DFT results

Mn3 Si4 Zr2 (No. 64) by PBE (remark: another spin order may be lower) => total spin moment 2.44 μB per formula unit